{"formula": "aluminum nitride", "case": "Cr(Al)", "xc": "r2SCAN with HSE06 band edges", "ZPL position for hole capture by a center of charge 0 [eV]": 2.90, "lattice reorganization energy λ (h⁺ capture, initial q = 0) [eV]": 0.76, "average phonon energy for hole capture in charge state 0 [meV]": 83, "lower bound to the Huang-Rhys S factor for hole capture at a centre in charge state 0": 9.2, "classical nonradiative hole-trapping barrier (defect charge 0 before capture) [eV]": 1.49, "luminescence band maximum for radiative capture of a hole by the defect with charge 0 [eV]": 2.13}
{"formula": "MgMo3S4", "sg": "P-1, triclinic", "case": "V(S)⁰", "xc": "r2SCAN+rVV10", "change in net spin moment caused by a single vacancy [Bohr magnetons]": 0.00}
{"formula": "ordered Ga0.2Al0.8As0.8Sb0.2", "sg": "Imm2, orthorhombic", "xc": "HSE06", "calculated band gap [eV]": 1.6}
{"formula": "PbHg2TeO6", "sg": "R-3, rhombohedral", "xc": "r²SCAN", "asymmetry parameter η of the Pb EFG tensor": 0.00, "electric field gradient (EFG) Vzz at tellurium nuclei [×10²¹ V/m²]": 0.53, "asymmetry parameter η of the Te EFG tensor": 0.00, "electric field gradient (EFG) Vzz at oxygen nuclei [×10²¹ V/m²]": 11.0, "asymmetry parameter η of the O EFG tensor": 0.80}
{"formula": "Cu2CdSnTe4", "sg": "I-42m, tetragonal", "xc": "r2SCAN+D3(BJ)", "E_f [eV atom⁻¹]": -0.2}
{"formula": "SnMoO4", "sg": "I41md, tetragonal", "case": "Mo–Sn exchange defect, charge: 0", "xc": "r²SCAN", "site-exchange energy for two neighboring atoms [eV]": -0.03}
{"formula": "WTiSi2", "sg": "Imm2, orthorhombic", "xc": "PBEsol", "density of states N(E) averaged over approximately EF ± 0.2 eV [states/eV per atom]": 0.360, "average vF [10⁵ m/s]": 5.167, "G_VRH [GPa]": 80.94, "Hill-averaged Young's modulus [GPa]": 212.1, "directionally averaged bare plasma frequency [eV]": 4.497, "direction-averaged ρλ [10⁻¹⁶ Ω m²]": 14.89}
{"formula": "C7H11N3O", "sg": "P21/m, monoclinic", "xc": "r2SCAN+rVV10", "DOS effective mass md* of the conduction band [m0]": 7.5, "conduction band effective density of states Nc at room temperature [cm⁻³]": 5.1e+20, "energy separation to the next conduction band [eV]": 0.00, "effective hole mass [m0]": 11, "mdh* [m0]": 12, "Nv at room temperature [cm⁻³]": 1.1e+21}
{"formula": "CsRhIrSb2", "sg": "I-4m2", "xc": "r2SCAN+rVV10", "imaginary dielectric function ε2 (interband only) at 3 eV": 7.1, "imaginary dielectric function ε2 (interband only) at 5 eV": 7.0}
{"formula": "Ba2Nb6O15(TeO3)2", "sg": "C2/m", "xc": "r²SCAN", "formation energy relative to the convex hull [meV/atom]": 0.0, "atomization energy per atom [eV atom⁻¹]": 6.13, "volumetric mass density [g/cm^3]": 5.16, "formation energy per atom including spin-orbit coupling [eV atom⁻¹]": -2.675}
{"formula": "ilmenite-type cadmium metagermanate", "xc": "r²SCAN", "dNN(Ge–O) [Å]": 1.89, "dNN(Cd–O) [Å]": 2.20}
{"formula": "U2Co3Si5", "sg": "Ibam, orthorhombic", "xc": "r²SCAN", "E_f [eV atom⁻¹]": -0.6}
{"formula": "NaAgCaCl4", "sg": "Imma, orthorhombic", "xc": "r2SCAN+rVV10", "electric field gradient (EFG) Vzz at sodium nuclei [×10²¹ V/m²]": 0.35, "asymmetry parameter η of the Na EFG tensor": 0.37, "magnitude of CQ(Na) [MHz]": 0.882, "highest Na NQR frequency [MHz]": 0.451, "electric field gradient (EFG) Vzz at silver nuclei [×10²¹ V/m²]": -3.75, "asymmetry parameter η of the Ag EFG tensor": 0.63}
{"formula": "TiVWIr", "sg": "F-43m, cubic", "xc": "r²SCAN", "E_f [eV atom⁻¹]": -0.5}
{"formula": "Na3Ag3MgBr8", "sg": "R-3m", "xc": "r2SCAN + SOC", "r2SCAN band gap with spin-orbit coupling [eV]": 3.01}
{"formula": "SnTeSe4", "sg": "C2/m, monoclinic", "case": "hole carriers", "xc": "r2SCAN + SOC", "remark": "The undoped crystal's own electrons and holes change the coefficient by 10 μV/K or more up to 10¹⁸ per cm³ at 300 K, up to 10¹⁹ at 600 K and up to 10²⁰ at 900 K, and the second set's often at heavier doping and lower temperature too. Those values, of which some even have their sign reversed, hang on the gap, and on giving electrons and holes the same relaxation time. r2SCAN usually makes a gap too narrow. HSE06 gives these bands a gap of 0.47 eV", "peak τ-scaled power factor σS²/τ at room temperature [×10¹⁰ W/(m K² s)]": 13, "peak τ-scaled power factor σS²/τ at 600 K [×10¹⁰ W/(m K² s)]": 36, "peak τ-scaled power factor σS²/τ at 900 K [×10¹⁰ W/(m K² s)]": 57}
{"formula": "Y6Ge2As3Te", "sg": "C2/m", "xc": "r2SCAN+rVV10", "imaginary dielectric function ε2 (interband only) at 0.5 eV": 28, "imaginary dielectric function ε2 (interband only) at 0.75 eV": 19, "imaginary dielectric function ε2 (interband only) at 1 eV": 14, "imaginary dielectric function ε2 (interband only) at 1.25 eV": 11, "imaginary dielectric function ε2 (interband only) at 1.5 eV": 10, "imaginary dielectric function ε2 (interband only) at 2 eV": 8.6}
{"formula": "Rb3Pr2BiS6", "sg": "C2/m, monoclinic", "xc": "r2SCAN+rVV10", "E_f [eV atom⁻¹]": -1.7}
{"formula": "Mg8RhGa2", "sg": "C2/m, monoclinic", "xc": "r²SCAN", "shear modulus of elasticity [GPa]": 30.5, "elastic modulus [GPa]": 76.7, "Poisson coefficient": 0.26, "volumetric mass density [g/cm^3]": 3.40, "bulk modulus B [GPa]": 52.8, "A^U": 0.81}
{"formula": "Zn2BeO3", "sg": "Imm2, orthorhombic", "case": "O(i), in the growth limit that most favours this defect", "xc": "r2SCAN with HSE06 band edges", "formation energy for EF in the middle of the band gap [eV]": 2.53}
{"formula": "NiRhCu6", "sg": "Amm2, orthorhombic", "xc": "r²SCAN", "minimum Cu–Cu interatomic distance [Å]": 2.52, "dNN(Ni–Rh) [Å]": 2.52, "dNN(Rh–Cu) [Å]": 2.52}
{"formula": "ScNbPd14", "sg": "P4/mmm", "xc": "r²SCAN", "average Sc Bader charge [e]": 1.66, "average Nb Bader charge [e]": 1.57, "average Pd Bader charge [e]": -0.23}
{"formula": "amorphous Ge0.54Ti0.4Hf0.06O2", "xc": "r²SCAN", "remark": "a learned potential made the glass", "DC dielectric constant": 11.526}
{"formula": "Na4BiInO6", "sg": "C2, monoclinic", "xc": "r²SCAN", "46 component of the elastic stiffness tensor in Voigt notation [GPa]": -2.4}